{"compound": "GaN(110) (F-43m) covered by Ca4Bi2O(001) (I4/mmm)", "method": "r2SCAN+rVV10", "work of separation [J/m²]": 1.55, "shortest distance across [Å]": 2.32, "interface dipole [eV]": -0.540}
{"compound": "LaNiO3", "space_group": "R-3c", "method": "r2SCAN+U", "site moments (Ni) [μB]": 1.19, "site moments (O) [μB]": -0.08}